r²SCAN+rVV10 shifted to the HSE06 gap run on Cs3Nd2TbTe6 [C2/m] (remark: 4f levels left out) finished: calculated absorption edge offset above Eg = 0.76 eV, optical absorption edge at 10 μm⁻¹ (direct transitions only) = 2.74 eV, coefficient of direct absorption for 589 nm light = 0.00 per μm, ideal solar cell efficiency η (thickness L = 0.5 μm, direct absorption) = 6.7 %
r²SCAN+U+rVV10 shifted to the HSE06 gap run on CsAgMoBr6 [C2] finished: calculated absorption edge offset above Eg = 0.04 eV, optical absorption edge at 10 μm⁻¹ (direct transitions only) = 1.32 eV, coefficient of direct absorption for 589 nm light = 4.3 per μm, ideal solar cell efficiency η (thickness L = 0.5 μm, direct absorption) = 24.8 %